At the SevenNet-0+D3(BJ) (machine-learned potential) level, ZrGeO₄ (space group Pmn2₁) shows a unit cell volume (Z = 2) of 135.7 Å³. At the HSE06 hybrid DFT level, AlGa₂Sc₂As₅ (space group I4̄m2) shows a unit cell volume of 503.3 Å³ and a number of atoms in the cell of 20. According to r2SCAN meta-GGA, PdIrTh (space group I4/mmm) has a unit cell volume (12 atoms) of 242.4 Å³. At the GGA-PBEsol level, TiCoPtRu (space group Pmmm) shows a unit cell volume of 52.53 Å³ and a number of formula units Z of 1. According to r2SCAN+SOC, In₂AgAsTe₂ (space group I4̄m2) has a unit cell volume of 385.4 Å³ and a number of atoms in the cell of 12. According to GGA-PBEsol, CuNi₃Co₂ (space group P3̄m1) has a unit cell volume (12 atoms) of 126.4 Å³ and a volume per atom of 10.53 Å³. According to r2SCAN+rVV10, ZnCu₂GeTe₂S₂ (space group C2) has a unit cell volume of 355.4 Å³ and a number of atoms in the cell of 16. According to GGA-PBEsol, chalcopyrite SnMgSb₂ has a unit cell volume of 550.6 Å³, a number of atoms in the cell of 16 and a volume per atom of 34.41 Å³. According to HSE06 hybrid DFT, SnAg₅ (space group C2) has a unit cell volume (Z = 2) of 222.9 Å³ and a volume per atom of 18.58 Å³. At the r2SCAN meta-GGA level, SrAlGe (space group P-6m2) shows a unit cell volume (3 atoms) of 76.35 Å³. According to GGA-PBE, Nb₄Zr₂C₃ (space group P3̄m1) has a unit cell volume (Z = 1) of 135.8 Å³. At the HSE06 hybrid DFT level, InZnPt₂Mg₂ (space group P4̄m2) shows a unit cell volume (6 atoms) of 120.2 Å³. According to Stillinger-Weber (force field), Hg₃CdS₄ (space group I4̄2m) has a unit cell volume of 400.9 Å³, a number of formula units Z of 2 and a volume per atom of 25.06 Å³. According to vdW-DF-cx, LiTlOS (space group P4/nmm) has a unit cell volume (8 atoms) of 131.2 Å³. At the PET-OMAD-S (machine-learned potential) level, scheelite WSrO₄ shows a unit cell volume of 346.1 Å³ and a number of atoms in the cell of 24. At the HSE06 hybrid DFT level, Pd₄PtNiMg₆ (space group I4/mmm) shows a unit cell volume (Z = 2) of 370.4 Å³. At the r2SCAN+rVV10 level, La3AlC (space group Pm-3m) shows a unit cell volume of 140.6 Å³ and a number of atoms in the cell of 5. According to GGA-PBEsol, In₂GaAs₂Sc₃N₈ (space group Pm) has a unit cell volume of 224.8 Å³, a number of formula units Z of 1 and a volume per atom of 14.05 Å³. At the MACE-MPA-0 (machine-learned potential) level, HfZr₃CN₃ (space group I4mm) shows a unit cell volume of 195.9 Å³ and a number of formula units Z of 2. At the EAM (force field) level, Ag₃W₅ (space group Cmm2) shows a unit cell volume of 267.3 Å³ and a number of atoms in the cell of 16. According to DFT-LDA, PbCaAgNaCl₆ (space group R3) has a unit cell volume (hexagonal axes, 30 atoms) of 752.2 Å³ and a volume per atom of 25.07 Å³. According to HSE06 hybrid DFT, InGaAl6Sb8 (space group Cm) has a unit cell volume of 958.7 Å³ and a number of formula units Z of 2. According to r2SCAN+SOC, Al₃AgMg₄ (space group P4/mmm) has a unit cell volume (Z = 1) of 149.6 Å³. At the r2SCAN+rVV10 level, Heusler AlRh₂Mn shows a unit cell volume of 215.0 Å³, a number of formula units Z of 4 and a volume per atom of 13.44 Å³.